Computed values

| Crystal | Space group | Method | Re(ε) at 633 nm | ε2 at 633 nm |
|---|---|---|---|---|
| tetragonal ZrCuGeSb | No. 129 | r²SCAN | 8.5 | 19 |
| orthorhombic MgHfTa | No. 67 | r²SCAN | -7.8 | 22 |
| tetragonal IrPt₃ | No. 129 | r²SCAN | -27 | 24 |
| Co5Al3 | Cmmm | r²SCAN | -6.6 | 14 |
| tetragonal La₃Pd₂Si₂N₃ | No. 139 | r²SCAN | 3.1 | 5.3 |
| orthorhombic Ni₃RhSi₂ | No. 26 | r²SCAN | 0.82 | 20 |
| orthorhombic Zn₅Ga | No. 65 | r²SCAN | -32 | 7.5 |
| orthorhombic Mg₃HfPt₂ | No. 26 | r²SCAN | -7.5 | 19 |
| Sr2Rh3CuZn4 | P-4m2 | r²SCAN | -5.6 | 17 |
| tetragonal TiPt₅Al | No. 123 | r²SCAN | 12 | 50 |
| tetragonal Zr₄PdGa | No. 97 | r²SCAN | -7.2 | 17 |
| tetragonal Sr₂Pt₇AlP₃ | No. 119 | r²SCAN | -0.76 | 20 |
| rhombohedral Nb₇Ir₆ | No. 166 | r²SCAN | 0.44 | 36 |
| monoclinic Hf₂Zr₃NbN₆ | No. 12 | r²SCAN | -18 | 7.3 |
| ScCo2RhB | P4/mmm | r²SCAN | 0.00 | 26 |
| tetragonal Y₅Mg₄Ga | No. 123 | r²SCAN | -1.8 | 17 |